Calculated properties

Crystal  Symmetry  System  Method  Remark  Result
tetragonal CaZrRh  No. 129  -  r2SCAN meta-GGA  -  number of 4d electrons per zirconium atom in filled states 3.1; normalized first moment of the occupied Zr 4d projected density of states about EF -2.23 eV; number of 4d electrons per rhodium atom in filled states 8.5; normalized first moment of the occupied Rh 4d projected density of states about EF -2.82 eV
tetragonal GeSiSe4(112)  No. 82  -  r2SCAN+rVV10  -  γ_surf 0.63 J/m^2
C4H8Cl2CuN2O4  C2/c  -  r2SCAN+rVV10  -  VB1–VB2 splitting in the spin channel of the VBM 0.00 eV
cubic TiMn2Ga  No. 225  +2.4% equibiaxial strain in (001)  r2SCAN meta-GGA  doubtful  frequency of the lowest Γ-point optical mode (negative values denote imaginary frequencies) 167.5 cm^-1
hexagonal LaZnIn  No. 194  -  r2SCAN meta-GGA  -  5d-projected local density of states at the Fermi level per eV per lanthanum atom 0.67; 4f-projected local density of states at the Fermi level per eV per lanthanum atom 0.046; 3d-projected local density of states at the Fermi level per eV per zinc atom 0.008; 5s-projected local density of states at the Fermi level per eV per indium atom 0.006; 5p-projected local density of states at the Fermi level per eV per indium atom 0.26
orthorhombic Sr3CaO4  No. 65  Cl incorporated on the O sublattice (Cl_{O}), lattice site 4h, frac. coords 0.26 0 0.5, in the growth limit where the defect forms most readily  r2SCAN with HSE06 band edges  -  formation energy in the +1 charge state with the Fermi level at the valence band maximum -2.55 eV; formation energy in the 0 charge state with the Fermi level at the valence band maximum 2.24 eV
tetragonal MnAg4Au4  No. 139  -  r2SCAN meta-GGA  -  largest spin magnetic moment in an atom-centered sphere 4.35 Bohr magnetons
orthorhombic PbIn2S4  No. 62  -  r2SCAN meta-GGA  -  Pb rms displacement from equilibrium along a, ⟨u_a²⟩^(1/2), at 298 K 0.143 angstrom; rms vibrational amplitude of Pb in the b direction at 298 K 0.136 angstrom; Pb c-axis RMS displacement at 298 K 0.133 angstrom; In rms displacement from equilibrium along a, ⟨u_a²⟩^(1/2), at 298 K 0.112 angstrom; rms vibrational amplitude of In in the b direction at 298 K 0.096 angstrom; In c-axis RMS displacement at 298 K 0.101 angstrom